Simulation summary

Crystal & Symmetry & System & Theory & Remark & Result \\
\hline
BaSn3Pd & I4mm & - & GGA-PBEsol & - & out-of-plane (c-axis) ρλ product 24.28 10⁻¹⁶ Ω m² \\
AsPO4 & Pnma & - & r2SCAN+rVV10 & - & m*_DOS,h 6.4 m0; N_v at 300 K 4.1e+20 cm⁻³; splitting of the top two valence bands 0.00 eV \\
Cs2UO14N4 & P2_1/c & - & r2SCAN+rVV10 & - & cell volume per atom 15.0 Å³/atom \\
ordered Sr0.5Ca0.5PbCl4 & P2/m & - & r2SCAN+rVV10 & - & zz component of the Sr electric-field-gradient tensor in its principal axis system 3.49 ×10²¹ V/m²; EFG asymmetry (Sr) 0.47; magnitude of e²qQ/h at the Sr site 25.7 MHz; max. NQR freq. (Sr) 4.21 MHz; zz component of the Ca electric-field-gradient tensor in its principal axis system 0.91 ×10²¹ V/m²; EFG asymmetry (Ca) 0.60 \\
Ir5NbTi4 & P4/mmm & - & r²SCAN & - & Ti 3d partial density of states at the Fermi level per eV per Ti atom 1.02; Nb 4d partial density of states at the Fermi level per eV per Nb atom 0.63; Ir 5d partial density of states at the Fermi level per eV per Ir atom 0.29 \\
SnMn3Br8 & R-3m & Mössbauer signal from 119Sn nuclei & r2SCAN+rVV10 & - & isomeric shift of Sn referred to CaSnO3 or SnO2 4.29 mm/s; nuclear quadrupole splitting of Sn -0.18 mm/s; zz component of the Sn electric-field-gradient tensor in its principal axis system 2.20 ×10²¹ V/m²; EFG asymmetry (Sn) 0.00 \\
Ni2YCe2Si2 & R-3m & - & r²SCAN & - & Ce 5d partial density of states at the Fermi level per eV per Ce atom 0.32; Ce 4f partial density of states at the Fermi level per eV per Ce atom 1.46; Y 4d partial density of states at the Fermi level per eV per Y atom 0.47; Ni 3d partial density of states at the Fermi level per eV per Ni atom 0.24; Si 3p partial density of states at the Fermi level per eV per Si atom 0.15 \\
Zn2Pd9Cr & P4/mmm & - & r²SCAN & - & 3d-projected electron count per Cr site in the occupied bands 4.8; band center ε_3d − E_F of occupied Cr states -1.85 eV; 4d-projected electron count per Pd site in the occupied bands 9.4; band center ε_4d − E_F of occupied Pd states -2.68 eV; 3d-projected electron count per Zn site in the occupied bands 10; band center ε_3d − E_F of occupied Zn states -6.98 eV \\
Ba2SnSbS5 & Cmc21 & - & r2SCAN+rVV10 & - & zz component of the Sn electric-field-gradient tensor in its principal axis system -9.54 ×10²¹ V/m²; EFG asymmetry (Sn) 0.86; zz component of the Sb electric-field-gradient tensor in its principal axis system 17.4 ×10²¹ V/m²; EFG asymmetry (Sb) 0.98; magnitude of e²qQ/h at the Sb site 228 MHz; max. NQR freq. (Sb) 60.5 MHz \\
pyrochlore Lu2Ge2O7 & Fd-3m & - & r²SCAN & - & static relative permittivity 18.3 \\
alpha-VSr2O4 & - & Nb(V), 1/5 substitution & PBEsol+DMFT & - & maximum dynamically screened moment of a d shell in the paramagnetic state 1.031 Bohr magnetons; largest equal-time local magnetic moment of any d shell 1.665 Bohr magnetons \\
PtS4F & P-1 & - & r2SCAN+rVV10 & - & effective mass of electrons 1.10 m0 \\
ordered Sn0.2Ge0.4Si0.4 & R3m & - & vdW-DF3-opt1 & doubtful: it includes the strain energy of another functional's geometry & enthalpy of formation 0.10 eV per atom \\
RbPbRhCl6 & P312 & - & r2SCAN+rVV10 & - & 4p-projected electron count per Rb site in the occupied bands 6.0; occupied Rb 4p band center relative to the valence band maximum -9.74 eV; 6s-projected electron count per Pb site in the occupied bands 2.0; occupied Pb 6s band center relative to the valence band maximum -6.50 eV; 6p-projected electron count per Pb site in the occupied bands 1.2; 4d-projected electron count per Rh site in the occupied bands 7.6 \\
V3InO8 & P1 & - & r2SCAN+U shifted to the HSE06 gap & - & calculated absorption onset relative to the band gap 0.16 eV; direct absorption onset at α = 10 μm⁻¹ 2.92 eV; α_dir(589 nm) 0.00 per μm; ideal solar cell efficiency for a 0.5 μm thick absorber with direct absorption only 12.3 % \\
BaRhPt2In4 & R-3m & - & r²SCAN & - & real permittivity ε′ at 633 nm -4.5; Im(ε) at 633 nm 13 \\